Calculated properties

compound	space group	system	functional	remark	PL band width W(300 K) for electron capture by the 0 state [eV]
orthorhombic ZnPt3O6	Cmmm, no. 65	V_O, Wyckoff site 8p, x = 0.21, y = 0.37, z = 0	r²SCAN with HSE06 band edges	further charges may be stable	0.25